In2AgHf (P4/mmm, No. 123) / r2SCAN / density of states at the Fermi level with spin-orbit coupling 0.32 per eV per atom
CuCo2Ge2 (P-6m2, No. 187) / r2SCAN / G-modulus 56 GPa / elastic modulus (E) 148 GPa
Ba2Fe(BO3)2 (P-1), at 300 K / r2SCAN+U / frequency at 50% cumulative lattice thermal conductivity for 100 nm grains 62 cm^-1 / frequency at 90% cumulative lattice thermal conductivity for 100 nm grains 249 cm^-1
AgCo4Se8 (F-43m) / r2SCAN / silver electric field gradient (Vzz) 0.00 ×10²¹ V/m² / cobalt electric field gradient (Vzz) -0.14 ×10²¹ V/m² / EFG asymmetry (Co) 0.00 / abs(CQ) for Co 1.45 MHz / highest nuclear quadrupole resonance frequency of cobalt 0.310 MHz
Al3CoO6 (R3, No. 146) / r2SCAN / average volume per atom 8.5 Å^3/atom
(001) YSi3 surface (I4/mmm, No. 139), terminated by 2 Y, with Y beneath and, on the other side, Y-terminated, with 4 Si beneath / r2SCAN / surface energy averaged over both terminations 1.18 J m⁻² / average tensile surface stress (τ11 + τ22)/2 2.0 N/m
Ti8C2N3 (C2/m) / r2SCAN / 3d-projected electron count per Ti site in the occupied bands 2.7 / band center ε_3d − EF of occupied Ti states -2.59 eV / 2p-projected electron count per C site in the occupied bands 3.4 / band center ε_2p − EF of occupied C states -3.73 eV / 2p-projected electron count per N site in the occupied bands 4.1 / band center ε_2p − EF of occupied N states -5.48 eV
AlCo8Nb2Ta (R3m, No. 160) / MACE-MPA-0 (machine-learned potential) / average volume per atom 12.5 Å^3/atom